FePm$_3$O$_6$ (Cmc2$_1$, #36)
functional: r2SCAN+U
remark: 4f levels left out
hull distance: 9 meV atom⁻¹
ρ: 6.65 g/cc
non-4f contribution to the total magnetic moment: 5 μB per formula unit

IrSI (Pmmn, #59)
functional: r2SCAN+rVV10
mean Bader charge on iridium atoms: 0.46 e
mean Bader charge on sulfur atoms: -0.33 e
mean Bader charge on iodine atoms: -0.13 e

Ga$_4$Cu$_4$Sc$_3$ (Immm, #71)
functional: r2SCAN
main component V$_{zz}$ of the EFG tensor at Cu: -2.47 ×10²¹ V/m²
EFG asymmetry parameter η at the Cu site: 0.05
Cu quadrupolar coupling magnitude: 13.1 MHz
highest NQR transition frequency for Cu: 6.56 MHz

TiNbZn (P4/nmm)
functional: r2SCAN
ε″ (interband, 3 eV): 17
ε″ (interband, 5 eV): 10